compound, space group, method, result
NaNdFeWO₆, P2₁, r2SCAN+U, unit cell volume 242.2 Å³; number of atoms in the cell 20
Hf₃TiN₄, P6̄m2, DFT (PBEsol), unit cell volume 87.37 Å³; number of atoms in the cell 8; volume per atom 10.92 Å³
Ca₂I₃Br, P3̄m1, r2SCAN-L, unit cell volume (6 atoms) 211.8 Å³; volume per atom 35.30 Å³
wurtzite CdSe, P63mc, DFT (PBEsol), volume of the conventional unit cell 113.0 Å³; number of atoms in the cell 4; volume per atom 28.25 Å³
Fe₆PdCuAl₈, R3m, DFT (r2SCAN), unit cell volume (hexagonal axes) 631.7 Å³; number of formula units Z 3; volume per atom 13.16 Å³
Mo, -, DFT (LDA), unit cell volume 30.32 Å³; number of atoms in the cell 2; volume per atom 15.16 Å³
low-cristobalite AlPO₄, C222₁, r2SCAN+D3(BJ)-ATM, unit cell volume (Z = 4) 336.1 Å³
LaZrPt2Ge2, P-3m1, MACE-MPA-0 (machine-learned potential), unit cell volume 123.5 Å³; number of formula units Z 1; volume per atom 20.59 Å³